Simulation summary

- Y2Zr2Ir4AlGa (C222): DFT-r2SCAN (remark: doubtful: the cell and its end members may not have kept one structure) mixing energy relative to YZrIr₂Al and YZrIr₂Ga in the I4̄m2 structure 0.944 meV atom⁻¹